Calculated properties

With PBEsol+DMFT at 600 K, paramagnetic, we obtain for V3AsN (space group No. 63) a mass enhancement by DMFT of 1.36, an electronic heat capacity coefficient γ by DMFT, per formula unit of 15.1 mJ/(mol K²), an instantaneous local moment by DMFT of 1.857 μB, a lasting local moment by DMFT of 0.30 μB and a paramagnet's gap by DMFT of 0.0 eV. As measured, it has a band gap of 0 eV (filled Re3B type, a metal, no gap).